Simulation summary

[HSE06 hybrid DFT] KTe3O6F in R-3, Sr substituting for K, 1 in 4 (remark: doubtful: it includes the strain energy of another functional's geometry): substitution energy = -0.08 eV